Simulation summary

Sb2Se3 [No. 62] was studied in rev-vdW-DF2, where its unit cell volume equals 571.1 Å³ and its number of formula units Z equals 4.
Within DFT (r2SCAN), SnSi3Ge4 [No. 215] is found to have a unit-cell volume of 183.9 Å³ and a number of atoms in the cell of 8.
Ge3Si2C [No. 156] was studied in PET-OMAD-S (machine-learned potential), where its unit cell volume equals 107.6 Å³, its number of atoms in the cell equals 6 and its volume per atom equals 17.94 Å³.
Within DFT (r2SCAN), MnRhZn [Imm2] is found to have a unit cell volume of 82.50 Å³ and a number of formula units Z of 2.
Within PET-OMAD-S+D3(BJ) (machine-learned potential), Ge2H4O2SSe [No. 7] is found to have a cell volume of 266.6 Å³ and a number of atoms in the cell of 20.
Within hybrid DFT (HSE06), Cu2SnS3 (copper tin sulfide) [No. 44] is found to have a cell volume V (12 atoms) of 244.2 Å³ and a volume per atom of 20.35 Å³.
MgCdHg3S5 (magnesium cadmium mercury sulfide) [No. 160] was studied in DFT-PBEsol, where its cell volume (hexagonal axes, 30 atoms) equals 739.2 Å³ and its volume per atom equals 24.64 Å³.
Within DFT-PBEsol, PbSi4Ge5 [No. 44] is found to have a conventional cell volume of 459.8 Å³ and a number of formula units Z of 2.